Simulation summary

Q: What does DFT-r2SCAN give for Ag7Te3S [Cm]?
A: The Fermi-level DOS including spin-orbit effects is 0.36 per eV per atom.

Task: estimate the r²SCAN+rVV10 result for SnY6Si2Te3 [C2/m].
Answer: Fermi-level DOS including spin-orbit effects 0.15 per eV per atom

Q: What does DFT-r2SCAN give for Zr6Pt7Ga16 [Fm-3m]?
A: The Fermi-level DOS including spin-orbit effects is 0.27 per eV per atom.

Task: estimate the DFT-r2SCAN result for Ca2IrAgC (calcium iridium silver carbide) [P4/mmm].
Answer: Fermi-level DOS including spin-orbit effects 0.35 per eV per atom

Q: What does DFT-r2SCAN give for YAu6Zn6 [Immm]?
A: The Fermi-level DOS including spin-orbit effects is 0.31 per eV per atom.

Task: estimate the r²SCAN+rVV10 result for Cs2KSnSb2 (cesium potassium tin antimonide) [Ibam].
Answer: Fermi-level DOS including spin-orbit effects 0.34 per eV per atom

Q: What does DFT-r2SCAN give for the W-Mo-Fe compound W8Mo2Fe [C2/m]?
A: The Fermi-level DOS including spin-orbit effects is 0.39 per eV per atom.

Q: What does DFT-r2SCAN give for the W-Rh-Ir compound W3Rh2Ir3 [Immm]?
A: The Fermi-level DOS including spin-orbit effects is 0.57 per eV per atom and the atomization energy per atom with SOC is 6.81 eV atom⁻¹.